When Ca2MgO6Te (C2/m, no. 12) is calculated with r²SCAN, the volume of the conventional unit cell (20 atoms) is 234.2 Å³.
When aragonite-type CO3Pb is calculated with MS2, the unit cell volume (Z = 4) is 268.2 Å³ and the volume per atom is 13.41 Å³.
When NaCl-type ClCu is calculated with r²SCAN, the volume of the unit cell is 131.2 Å³ and the number of atoms in the cell is 8.
When Cd3MgSeTe4Zn (C222, no. 21) is calculated with PET-OMat-S (machine-learned potential), the volume of the conventional unit cell is 1330 Å³, the number of formula units Z is 4 and the volume per atom is 33.24 Å³.
We ran r²SCAN on Cs2GaNaP2 (Ibam, no. 72) and found that its unit cell volume (Z = 4) is 707.8 Å³.
We ran MACE-MPA-0 (machine-learned potential) on ordered Sn0.375Ge0.25Si0.375 (P3m1, no. 156) and found that its unit cell volume is 210.6 Å³ and its number of atoms in the cell is 8.
When CoNi6Rh (P4/mmm, no. 123) is calculated with GGA-PBEsol, the cell volume V (Z = 1) is 87.06 Å³.
We ran r2SCAN+rVV10 on 1T-SSeTi and found that its cell volume (Z = 1) is 62.19 Å³ and its volume per atom is 20.73 Å³.
When O4RhSr2 (I4/mmm, no. 139) is calculated with GGA-PBE, the conventional cell volume is 196.5 Å³, the number of formula units Z is 2 and the volume per atom is 14.04 Å³.
When antifluorite Ca2Si is calculated with HSE06+D3, the cell volume V (Z = 4) is 349.8 Å³.
When La4ScY4 (I4/mmm, no. 139) is calculated with GGA-PBEsol, the cell volume (Z = 2) is 571.4 Å³.
When TlInNP (R3m) is calculated with LDA, the conventional cell volume (hexagonal axes, Z = 3) is 248.6 Å³.